{"compound": "MgVO3", "space_group": "Cmcm", "method": "r²SCAN+U", "remark": "the magnetic order is undecided", "net magnetic moment [μB per formula unit]": 0.00}
{"compound": "CoZrBN", "space_group": "#129", "method": "DFT (r2SCAN)", "total magnetic moment [μB/formula unit]": 0.00}